We ran DFT (r2SCAN) on a (001)-oriented YAg(CO₃)₂ surface (C2/c, no. 15) (O termination above O and CO, from the bulk band edges) and found that its E_vac − E_VBM is 7.12 eV.